DFT results

r2SCAN+rVV10 run on amorphous Hf0.56Al0.44O1.78 (remark: a learned potential made the glass; this method failed its lab check; its conductivities tend to be low) finished: Allen-Feldman thermal conductivity (100 K) = 0.379 W/(m K), Allen-Feldman thermal conductivity (150 K) = 0.562 W/(m K), Allen-Feldman thermal conductivity (200 K) = 0.709 W/(m K), Allen-Feldman thermal conductivity (250 K) = 0.821 W/(m K), Allen-Feldman thermal conductivity (400 K) = 1.01 W/(m K), Allen-Feldman thermal conductivity (500 K) = 1.07 W/(m K)
r2SCAN+rVV10 run on amorphous Si0.66Na0.34O1.49 (remark: a learned potential made the glass; this method failed its lab check; its conductivities tend to be low) finished: Allen-Feldman thermal conductivity (600 K) = 0.958 W/(m K)
r2SCAN+rVV10 run on amorphous Si0.6La0.24B0.16O1.8 (remark: a learned potential made the glass; this method failed its lab check; its conductivities tend to be low) finished: Allen-Feldman thermal conductivity (600 K) = 0.767 W/(m K)
r2SCAN+rVV10 run on amorphous Zn0.53Sn0.38Ga0.09O1.42 (remark: a learned potential made the glass; this method failed its lab check; its conductivities tend to be low) finished: Allen-Feldman thermal conductivity (600 K) = 0.918 W/(m K)
r2SCAN+rVV10 run on amorphous aluminum silicon scandium oxynitride (Si/(Al+Si+Sc) = 0.25, Sc/(Al+Si+Sc) = 0.15, N/(N+O) = 0.5) (remark: a learned potential made the glass; this method failed its lab check; its conductivities tend to be low) finished: Allen-Feldman thermal conductivity (600 K) = 1.61 W/(m K)
r2SCAN+rVV10 run on amorphous Ge26S58Te16 (remark: a learned potential made the glass; this method failed its lab check; its conductivities tend to be low) finished: Allen-Feldman thermal conductivity (600 K) = 0.176 W/(m K)
r2SCAN+rVV10 run on amorphous 90.7SiO₂–9.3La₂O₃ (mol%) (remark: a learned potential made the glass; this method failed its lab check; its conductivities tend to be low) finished: Allen-Feldman thermal conductivity (600 K) = 0.918 W/(m K)
r2SCAN+rVV10 run on amorphous Si0.95Ge0.05O2 (remark: a learned potential made the glass; the cells have voids; this method failed its lab check; its conductivities tend to be low) finished: Allen-Feldman thermal conductivity (100 K) = 0.467 W/(m K), Allen-Feldman thermal conductivity (150 K) = 0.641 W/(m K), Allen-Feldman thermal conductivity (200 K) = 0.760 W/(m K), Allen-Feldman thermal conductivity (250 K) = 0.846 W/(m K), Allen-Feldman thermal conductivity (400 K) = 0.999 W/(m K), Allen-Feldman thermal conductivity (500 K) = 1.06 W/(m K)
r2SCAN+rVV10 run on amorphous aluminum magnesium boron oxynitride (Mg/(Al+Mg+B) = 0.23, B/(Al+Mg+B) = 0.09, N/(N+O) = 0.09) (remark: a learned potential made the glass; this method failed its lab check; its conductivities tend to be low) finished: Allen-Feldman thermal conductivity (100 K) = 0.559 W/(m K), Allen-Feldman thermal conductivity (150 K) = 0.870 W/(m K), Allen-Feldman thermal conductivity (200 K) = 1.10 W/(m K), Allen-Feldman thermal conductivity (250 K) = 1.26 W/(m K), Allen-Feldman thermal conductivity (400 K) = 1.53 W/(m K), Allen-Feldman thermal conductivity (500 K) = 1.62 W/(m K)
r2SCAN+rVV10 run on amorphous hafnium oxynitride (N/(N+O) = 0.31) (remark: a learned potential made the glass; this method failed its lab check; its conductivities tend to be low) finished: Allen-Feldman thermal conductivity (100 K) = 0.416 W/(m K), Allen-Feldman thermal conductivity (150 K) = 0.564 W/(m K), Allen-Feldman thermal conductivity (200 K) = 0.680 W/(m K), Allen-Feldman thermal conductivity (250 K) = 0.767 W/(m K), Allen-Feldman thermal conductivity (400 K) = 0.909 W/(m K), Allen-Feldman thermal conductivity (500 K) = 0.954 W/(m K)
r2SCAN+rVV10 run on amorphous In0.88Al0.06Si0.06O1.53 (remark: a learned potential made the glass; this method failed its lab check; its conductivities tend to be low) finished: Allen-Feldman thermal conductivity (100 K) = 0.427 W/(m K), Allen-Feldman thermal conductivity (150 K) = 0.557 W/(m K), Allen-Feldman thermal conductivity (200 K) = 0.645 W/(m K), Allen-Feldman thermal conductivity (250 K) = 0.705 W/(m K), Allen-Feldman thermal conductivity (400 K) = 0.794 W/(m K), Allen-Feldman thermal conductivity (500 K) = 0.820 W/(m K)
r2SCAN+rVV10 run on amorphous Si71Mg29 oxide (remark: a learned potential made the glass; this method failed its lab check; its conductivities tend to be low) finished: Allen-Feldman thermal conductivity (100 K) = 0.476 W/(m K), Allen-Feldman thermal conductivity (150 K) = 0.678 W/(m K), Allen-Feldman thermal conductivity (200 K) = 0.818 W/(m K), Allen-Feldman thermal conductivity (250 K) = 0.917 W/(m K), Allen-Feldman thermal conductivity (400 K) = 1.09 W/(m K), Allen-Feldman thermal conductivity (500 K) = 1.15 W/(m K)